With HSE06, we obtain for Hf2NiSn3 (space group R-3m) a unit cell volume (hexagonal axes) of 356.6 Å³, a number of atoms in the cell of 18 and a volume per atom of 19.81 Å³.
With r2SCAN, we obtain for AuAg (space group Pm-3m) a unit cell volume (2 atoms) of 35.22 Å³.
With r2SCAN, we obtain for Co2Al4O9 (space group P-3) a unit cell volume of 254.4 Å³ and a number of formula units Z of 2.
Calculations on IrPt3 (space group Pmmm) with AM05 yield a unit cell volume of 58.66 Å³, a number of atoms in the cell of 4 and a volume per atom of 14.67 Å³.
Calculations on Cs2Ca2AsSb (space group P4mm) with LDA yield a unit cell volume (6 atoms) of 222.9 Å³ and a volume per atom of 37.15 Å³.
With r2SCAN, we obtain for Ni2RhPt8 (space group P-1) a unit cell volume (11 atoms) of 159.8 Å³.
With r2SCAN, we obtain for Hf4Ru8SnGe3 (space group Pm-3m) a unit cell volume of 245.4 Å³ and a number of atoms in the cell of 16.
Calculations on α-PtO2 (space group P63mc) with r2SCAN+D3(BJ) yield a unit cell volume (6 atoms) of 70.41 Å³ and a volume per atom of 11.73 Å³.
With Stillinger-Weber (force field), we obtain for ordered CdTe0.75Se0.25 (space group P-43m) a unit cell volume of 258.6 Å³, a number of atoms in the cell of 8 and a volume per atom of 32.33 Å³.
Calculations on HfSc5Au8 (space group Cmmm) with PET-OMAD-S (machine-learned potential) yield a unit cell volume of 524.2 Å³, a number of atoms in the cell of 28 and a volume per atom of 18.72 Å³.
Calculations on Rb2BaI4 (space group I-42d) with r2SCAN+rVV10 yield a unit cell volume of 1211 Å³ and a number of atoms in the cell of 28.
With PET-OMat-S (machine-learned potential), we obtain for YSc3InN5 (space group Cmmm) a unit cell volume of 502.3 Å³ and a number of formula units Z of 4.